Simulation summary

[rev-vdW-DF2] Ir2Se3 (R-3m): volume of the conventional unit cell (hexagonal axes, 30 atoms) = 602.4 Å³